crystal & space group & theory & lowest optical phonon at the zone centre (negative if imaginary) [cm⁻¹] & mean linear thermal expansion coefficient at 300 K [10⁻⁶/K] & mean Grüneisen parameter at 300 K & heat capacity at constant pressure at 300 K [J/(mol K)] & entropy at 298.15 K [J/(mol K)] \\
\hline
cubic intermetallic LuTl3 & #221 & DFT-PBEsol & 58.77 & 21.60 & 2.200 & 104.52 & 221.76 \\